Within r2SCAN+rVV10, PbIn2Te2Se2 (space group #66) is found to have an avg. Bader charge (Pb) of 0.96 e, an avg. Bader charge (In) of 0.98 e, an avg. Bader charge (Te) of -0.62 e and an avg. Bader charge (Se) of -0.84 e.
Li3Pa3VSe8 (space group #166) was studied in r2SCAN, where its avg. Bader charge (Li) equals 0.91 e, its avg. Bader charge (Pa) equals 1.99 e, its avg. Bader charge (V) equals 1.26 e and its avg. Bader charge (Se) equals -1.24 e.
ZrVCo (space group #74) was studied in r2SCAN, where its avg. Bader charge (Zr) equals 1.28 e, its avg. Bader charge (V) equals 0.14 e and its avg. Bader charge (Co) equals -1.42 e.
Co2ZrGe (space group #225) was studied in r2SCAN, where its avg. Bader charge (Co) equals -0.48 e, its avg. Bader charge (Zr) equals 1.45 e and its avg. Bader charge (Ge) equals -0.50 e.
Au3Sn2Sb2 (space group C2/m) was studied in r2SCAN+rVV10, where its avg. Bader charge (Au) equals -0.70 e, its avg. Bader charge (Sn) equals 0.74 e and its avg. Bader charge (Sb) equals 0.31 e.
Cs3Ga4Al5 (space group #119) was studied in r2SCAN, where its avg. Bader charge (Cs) equals 0.66 e, its avg. Bader charge (Ga) equals -1.03 e and its avg. Bader charge (Al) equals 0.43 e.
BaAg2SnTe3S (space group #1) was studied in r2SCAN+rVV10, where its avg. Bader charge (Ag) equals 0.20 e, its avg. Bader charge (Ba) equals 1.47 e, its avg. Bader charge (Sn) equals 1.00 e, its avg. Bader charge (Te) equals -0.63 e and its avg. Bader charge (S) equals -0.96 e.
Within r2SCAN, CuGa4Al (space group #140) is found to have an avg. Bader charge (Cu) of -0.71 e, an avg. Bader charge (Ga) of -0.10 e and an avg. Bader charge (Al) of 1.10 e.
NaLi2CoH6 (space group P-3m1) was studied in r2SCAN, where its avg. Bader charge (Na) equals 0.85 e, its avg. Bader charge (Li) equals 0.89 e, its avg. Bader charge (Co) equals 0.28 e and its avg. Bader charge (H) equals -0.49 e.
Within r2SCAN, Mg16IrAl12 (space group #160) is found to have an avg. Bader charge (Mg) of 1.40 e, an avg. Bader charge (Ir) of -3.84 e and an avg. Bader charge (Al) of -1.54 e.
Ti6CBi (space group #166) was studied in r2SCAN, where its avg. Bader charge (Ti) equals 0.65 e, its avg. Bader charge (C) equals -2.38 e and its avg. Bader charge (Bi) equals -1.53 e.
WMoSe2S2 (space group #156) was studied in r2SCAN+rVV10, where its avg. Bader charge (W) equals 1.31 e, its avg. Bader charge (Mo) equals 1.18 e, its avg. Bader charge (Se) equals -0.54 e and its avg. Bader charge (S) equals -0.71 e.
Within r2SCAN, LiGd4CuO8 (space group #65) is found to have an avg. Bader charge (Li) of 0.90 e, an avg. Bader charge (Gd) of 2.13 e, an avg. Bader charge (Cu) of 1.17 e and an avg. Bader charge (O) of -1.33 e.
Within r2SCAN, LaMn4P12 (space group #204) is found to have an avg. Bader charge (La) of 1.63 e, an avg. Bader charge (Mn) of 0.67 e and an avg. Bader charge (P) of -0.36 e.
Sr4Cu2WMoO12 (space group P4/m) was studied in r2SCAN+U, where its avg. Bader charge (Sr) equals 1.65 e, its avg. Bader charge (Cu) equals 1.28 e, its avg. Bader charge (W) equals 3.16 e, its avg. Bader charge (Mo) equals 2.88 e and its avg. Bader charge (O) equals -1.27 e.
weberite Cd2Sb2O7 was studied in r2SCAN, where its avg. Bader charge (Cd) equals 1.38 e, its avg. Bader charge (Sb) equals 3.13 e and its avg. Bader charge (O) equals -1.29 e.